Calculated properties

r2SCAN+rVV10 gives TaN (10-10) [P-6m2] deposited on SnSe (010) [Cmcm] (remark: this method failed a lab check: work of separation) a work of separation W_sep of 0.90 J/m^2.
r2SCAN+rVV10 shifted to the HSE06 gap gives C19H15FO2 (P-1, triclinic) a 589 nm refractive index along an indicatrix axis inclined at 44° to b of 1.74, a refractive index at 589 nm at 19° to the c axis of 1.84 and a refractive index at 589 nm in a direction 27° from the a axis of 2.05.
r2SCAN predicts that CrMnZn (Imm2, orthorhombic) has a volume dependence of the magnetic moment, ∂ln m/∂ln V of 0.71 and a bulk modulus of elasticity of 92.4 GPa.
r2SCAN with hybrid band edges predicts that an a-Ta0.7Lu0.3O2.2/4H-SiC stack (remark: a learned potential made the glass; this method failed a lab check: barrier for electrons) has a ΔE_c (Ta0.7Lu0.3O2.2 minus 4H-SiC) of 0.248 eV.